Computed values

Calculations on Zn2BeSe3 (P3m1) with PBE0+SOC yield a volume of the unit cell (Z = 1) of 126.4 Å³. With r²SCAN, we obtain for CaCuO2 (P4/mmm) a volume of the unit cell of 46.56 Å³ and a number of atoms in the cell of 4. Calculations on bismuth scandate (R-3) with r²SCAN yield a volume of the unit cell (hexagonal axes, Z = 6) of 412.8 Å³ and a volume per atom of 13.76 Å³. With PET-MAD-S 1.6+D3(BJ) (machine-learned potential), we obtain for indium(III) telluride (Cmc21) a volume of the unit cell of 671.5 Å³ and a number of formula units Z of 4. With PBEsol, we obtain for TiZrHf4N4O6 (Cm) a volume of the unit cell of 432.8 Å³ and a number of formula units Z of 2. Calculations on NiPdGe2 (Pmn21) with PBEsol yield a volume of the unit cell (Z = 2) of 116.8 Å³. With PET-MAD-S 1.6 (machine-learned potential), we obtain for SrWGaO5 (C2/c) a volume of the unit cell (Z = 4) of 430.8 Å³. Calculations on NiCoFe (I4mm) with EAM (force field) yield a volume of the unit cell (Z = 2) of 67.22 Å³ and a volume per atom of 11.20 Å³.